Computed values

r2SCAN gives CoSi3P3 [P21] a C44 of 88.3 GPa, a C55 of 111 GPa, a C66 of 73.2 GPa, a C15 of -0.8 GPa, a C25 of -3.6 GPa and a C35 of -0.5 GPa. r²SCAN+rVV10 gives C29H29NO8S2 [P1] a C45 of 0.5 GPa, a C46 of 0.0 GPa and a C56 of -0.8 GPa.